Simulation summary

## Al$_2$Fe$_3$Mn (No. 65)
rMS-RPBEl results
net magnetic moment: 1.55 μB per formula unit

## Co$_2$Fe$_3$ (No. 164)
r2SCAN results
remark: another spin order may be lower
total spin moment: 11.84 μB/formula unit